{"formula": "Hf3S5Se", "sg": "No. 146", "case": "free-standing 2D crystal, 1L", "xc": "r2SCAN+D3(BJ)", "cleavage energy E_cl [J/m²]": 0.32}